Calculated properties

calcium silver telluride (CaAg2Te2) [P-3m1]
functional: AM05
unit cell volume (5 atoms): 134.8 Å³

cerium tungsten iron boride (CeWFeB6) [Imm2]
functional: r²SCAN
unit cell volume (Z = 2): 176.2 Å³